{"formula": "ScRu3Ga2", "sg": "Cmmm", "xc": "DFT (r2SCAN)", "n(Sc 3d) per atom summed over filled states": 1.8, "centre of gravity of the occupied Sc 3d states with respect to the Fermi energy [eV]": -2.25, "n(Ru 4d) per atom summed over filled states": 7.4, "centre of gravity of the occupied Ru 4d states with respect to the Fermi energy [eV]": -2.06, "n(Ga 4s) per atom summed over filled states": 1.0, "centre of gravity of the occupied Ga 4s states with respect to the Fermi energy [eV]": -7.16}
{"formula": "LuPO4", "sg": "I41/a", "xc": "DFT (r2SCAN)", "n(O 2p) per atom summed over filled states": 5.0, "VBM-referenced center of mass of the occupied O 2p partial DOS [eV]": -2.87}
{"formula": "MgIn6Ga8", "sg": "R-3", "xc": "DFT (r2SCAN)", "n(In 5s) per atom summed over filled states": 1.3, "centre of gravity of the occupied In 5s states with respect to the Fermi energy [eV]": -4.51, "n(In 5p) per atom summed over filled states": 1.6, "centre of gravity of the occupied In 5p states with respect to the Fermi energy [eV]": -3.90, "n(Ga 4s) per atom summed over filled states": 1.2, "centre of gravity of the occupied Ga 4s states with respect to the Fermi energy [eV]": -5.84}
{"formula": "C12H9NO4", "sg": "P-1", "xc": "r2SCAN+rVV10", "n(C 2p) per atom summed over filled states": 2.6, "VBM-referenced center of mass of the occupied C 2p partial DOS [eV]": -4.59, "n(H 1s) per atom summed over filled states": 0.7, "VBM-referenced center of mass of the occupied H 1s partial DOS [eV]": -5.06, "n(O 2p) per atom summed over filled states": 4.5, "VBM-referenced center of mass of the occupied O 2p partial DOS [eV]": -3.19}
{"formula": "KAgHfS3", "sg": "P21/m", "xc": "DFT (r2SCAN)", "n(K 3p) per atom summed over filled states": 6.0, "VBM-referenced center of mass of the occupied K 3p partial DOS [eV]": -13.87, "n(Ag 4d) per atom summed over filled states": 9.7, "VBM-referenced center of mass of the occupied Ag 4d partial DOS [eV]": -4.11, "n(Hf 5d) per atom summed over filled states": 2.6, "n(S 3p) per atom summed over filled states": 4.8}
{"formula": "C8H13N2O5P", "sg": "Pc", "xc": "r2SCAN+rVV10", "n(C 2p) per atom summed over filled states": 2.8, "VBM-referenced center of mass of the occupied C 2p partial DOS [eV]": -4.92, "n(H 1s) per atom summed over filled states": 0.6, "VBM-referenced center of mass of the occupied H 1s partial DOS [eV]": -5.29, "n(P 3p) per atom summed over filled states": 1.3, "VBM-referenced center of mass of the occupied P 3p partial DOS [eV]": -5.44}
{"formula": "Mn2Fe(CN)6", "sg": "P-31m", "xc": "DFT (r2SCAN)", "n(N 2p) per atom summed over filled states": 3.9, "VBM-referenced center of mass of the occupied N 2p partial DOS [eV]": -4.39}
{"formula": "YAu4ZnAl2", "sg": "R-3m", "xc": "DFT (r2SCAN)", "n(Al 3p) per atom summed over filled states": 2.6, "centre of gravity of the occupied Al 3p states with respect to the Fermi energy [eV]": -3.95}